Crystal; Space group; Case; Theory; Result; measured
SrZn₂AlSi; I4mm, No. 107; -; PET-MAD-S 1.6 (machine-learned potential); lowest optical phonon frequency at Γ (imaginary shown as negative) 79.38 cm^-1; -
Co2PdSn4; R-3m; +2.25% biaxial strain in the (0001) plane; MACE-MPA-0 (machine-learned potential); lowest optical phonon frequency at Γ (imaginary shown as negative) 73.05 cm^-1; -
PtGeSi; P4/nmm, No. 129; -; SevenNet-0 (machine-learned potential); lowest optical phonon frequency at Γ (imaginary shown as negative) 77.31 cm^-1; -
ZrFeZn₅; P4/mmm, No. 123; -; PET-OMat-S (machine-learned potential); lowest optical phonon frequency at Γ (imaginary shown as negative) 64.21 cm^-1; -
palmierite-type Sr₃V₂O₈; -; -; PBEsol; "lowest optical phonon frequency at Γ (imaginary shown as negative) -76.94 cm^-1; mean high-frequency relative permittivity 3.913; n∞ (orientational average) 1.978; birefringence (ne − no) 0.012"; -
MgTiCuZn; F-43m; +2% biaxial strain in the (110) plane; SevenNet-l3i5 (machine-learned potential); lowest optical phonon frequency at Γ (imaginary shown as negative) 107.4 cm^-1; -
RuPd₅; P6̄2m, No. 189; uniaxial [112̄0] strain of +3%; PBEsol; lowest optical phonon frequency at Γ (imaginary shown as negative) 99.73 cm^-1; -
2H-SiC; P63mc; +0.5% uniaxial strain along [11-20]; r²SCAN; "lowest optical phonon frequency at Γ (imaginary shown as negative) 271.0 cm^-1; directionally averaged lattice thermal conductivity κL at 300 K 452.6 W m⁻¹ K⁻¹; κ_lat ⊥ c at 300 K 476.1 W m⁻¹ K⁻¹; κL along the c axis at 300 K 405.6 W m⁻¹ K⁻¹; isotopically pure lattice thermal conductivity κ_pure at 300 K, averaged over x, y and z 509.1 W m⁻¹ K⁻¹"; "unstrained SiC (6H, P63mc): thermal conductivity = 273 W/(m K) (single crystal, along c, 300 K, semi-insulating); unstrained SiC (hexagonal α, P63mc): thermal conductivity = 490 W/(m K) (single crystal, in the basal plane, 298 K); unstrained SiC (phase not stated): thermal conductivity = 4.9 W/(cm K) (300 K)"